Simulation summary

Ti6Mn5Ir (Immm) was studied in r2SCAN meta-GGA, where its T_Curie equals 788 K, its T_ord (mean field) equals 964 K and its Weiss constant θ equals 962 K.
Within r2SCAN meta-GGA, hexagonal Rb3MnH8 (P63mc) is found to have a T_Curie of 9.2 K, a T_ord (mean field) of 13 K, a Weiss constant θ of 13 K, a bandwidth of the spin-wave dispersion of 6.5 meV, a quadratic spin-wave dispersion coefficient of 18 meV Å² and an exchange constant A of 0.08 pJ/m.
Within r2SCAN meta-GGA, cubic SrRuO3 (Pm-3m) is found to have a T_Curie of 443 K, a T_ord (mean field) of 750 K, a Weiss constant θ of 750 K and a bandwidth of the spin-wave dispersion of 533 meV. Experimentally, SrRuO3 (Pnma) has a Curie-Weiss temperature of 164 K (polycrystal, Curie-Weiss fit). Experimentally, SrRuO3 (perovskite, Pnma) has a Curie temperature of 165 K.
cubic YZnF6 (Fm-3m) was studied in r2SCAN meta-GGA, where its T_Curie equals 169 K, its T_ord (mean field) equals 223 K, its Weiss constant θ equals 223 K and its bandwidth of the spin-wave dispersion equals 237 meV.
Within r2SCAN+U, monoclinic Na3WF7 (Cm) is found to have a T_Curie of 0.38 K, a T_ord (mean field) of 0.57 K, a Weiss constant θ of 0.57 K, a bandwidth of the spin-wave dispersion of 0.29 meV, a quadratic spin-wave dispersion coefficient of 0.59 meV Å² and an exchange constant A of 0.00 pJ/m.
monoclinic Ba2LaHfO6 (C2/m) was studied in r2SCAN meta-GGA, where its T_Curie equals 119 K, its T_ord (mean field) equals 158 K, its Weiss constant θ equals 158 K and its bandwidth of the spin-wave dispersion equals 716 meV.
Within r2SCAN meta-GGA, tetragonal RhPdPt6 (P4/mmm) is found to have a T_Curie of 424 K, a T_ord (mean field) of 561 K, a Weiss constant θ of 489 K and a bandwidth of the spin-wave dispersion of 861 meV.
orthorhombic BaGdO3 (Imma) was studied in r2SCAN meta-GGA, where its T_Curie equals 340 K, its T_ord (mean field) equals 426 K, its Weiss constant θ equals 426 K and its bandwidth of the spin-wave dispersion equals 59 meV.